According to HSE06+D3, AuNa2O2 in Ibam, no. 72 has a net moment of 0.00 μB/formula unit.